| Crystal | Space group | Case | Method | Remark | Result |
|---|---|---|---|---|---|
| monoclinic K3IBrCl | P2_1/m, monoclinic | - | r2SCAN + spin-orbit coupling | - | valence-band spin-splitting energy 0.00 meV; linear-in-k valence-band spin-splitting parameter 0.00 eV Å; SOC-induced conduction-band spin splitting 0.00 meV; k-linear conduction-band spin-splitting coefficient 0.00 eV Å |
| triclinic Al2BeTe2Se2 | P1, triclinic | - | DFT-r2SCAN | doubtful | average electron effective mass 0.45 m_0 |
| orthorhombic Cu3Ba2Se5 | Cmmm, orthorhombic | - | AM05 | - | density of states within about 0.2 eV of the Fermi energy 0.341 states/eV per atom |
| triclinic GaPSeS3 | P1, triclinic | for T = 300 K | DFT-r2SCAN | - | median free path of the heat carriers 53 nm; median phonon group velocity (heat-carrying modes) 2.3 km/s; median lifetime of heat-carrying phonons 22 ps |
| Ru3CuAl2 | P3m1 | - | PET-OMAD-S (machine-learned potential) | - | modulus of rigidity (Hill average) 75.72 GPa; Young's modulus (Voigt–Reuss–Hill average) 200.2 GPa; elastic stiffness c11 311.3 GPa; elastic stiffness c12 140.1 GPa; elastic stiffness c13 114.9 GPa; elastic stiffness c33 324.8 GPa |
| cubic Zn6Ir | Fm-3m, cubic | - | DFT-r2SCAN | - | electric field gradient (EFG) Vzz at iridium nuclei 0.00 ×10²¹ V/m²; electric field gradient (EFG) Vzz at zinc nuclei -7.46 ×10²¹ V/m²; electric field gradient asymmetry η at the zinc nucleus 0.80; magnitude of the Zn quadrupole coupling constant 22.0 MHz; position of the highest-frequency peak in the zinc NQR spectrum 6.02 MHz |
| monoclinic In3AgCa | P2_1/m, monoclinic | - | DFT-r2SCAN | - | unscreened intraband plasma energy 4.77 eV; lowest bare plasma energy over all polarisations 3.26 eV; ħω of the lowest plasmon 11.04 eV; negative of the ratio of the real to the imaginary part of the permittivity at 633 nm 0.44; solar energy absorption of an opaque layer 31 %; daylight transmission at 10 nm thickness 17 % |
| rhombohedral LuNaS2 | R-3m, rhombohedral | - | G₀W₀@r2SCAN | - | calculated minimum direct gap minus fundamental gap from G0W0, excluding exciton binding 1.05 eV |
| (001) tetragonal CuNi4Co3 surface | P4/mmm, tetragonal | - | DFT-r2SCAN | - | surface energy 2.05 J m⁻² |
| KYbSiS4 | P21 | - | DFT (LDA) | - | formation enthalpy -1.32 eV atom⁻¹ |
| Mo2SbS2 | P21/m | - | DFT-r2SCAN | - | ρλ along the worst axis 88.7 ×10⁻¹⁶ Ω m² |
| orthorhombic Ga2Pd5 | Pnma, orthorhombic | - | DFT-r2SCAN | - | σ_abs/V for a small spherical nanoparticle in water at λ = 400–700 nm 17 μm²/μm³; σ_abs/V for a small spherical nanoparticle in water at λ = 700–1350 nm 4.0 μm²/μm³ |